PBEsol run on BeZn2Se2Te in P3m1, no. 156 finished: unit cell volume (Z = 1) = 133.7 Å³
PET-MAD-S 1.6 (machine-learned potential) run on Sc3RhGaAl2SnGe in Ima2, no. 46 finished: unit cell volume = 661.2 Å³, number of formula units Z = 4
SevenNet-0 (machine-learned potential) run on TaNb2P3 in P-3m1, no. 164 finished: cell volume (Z = 1) = 97.66 Å³
r2SCAN+rVV10 run on LaRu2AsSi in I4mm, no. 107 finished: unit-cell volume (Z = 2) = 180.3 Å³